Simulation summary

zinc-blende Si$_{0.5}$Ge$_{0.5}$ [F$\bar{4}$3m, #216] | PW91 | cell volume (8 atoms) 175.4 Å³
AgTmS$_{2}$ [R$\bar{3}$m, #166] | r2SCAN | unit cell volume (hexagonal axes, Z = 3) 250.2 Å³ | volume per atom 20.85 Å³
Cu2ZnSiTe4 [Pc] | r2SCAN | volume of the unit cell 425.3 Å³ | number of formula units Z 2
Mg$_{3}$Ga$_{2}$Se$_{6}$ [R3, #146] | r2SCAN+U | unit-cell volume (hexagonal axes, 33 atoms) 875.8 Å³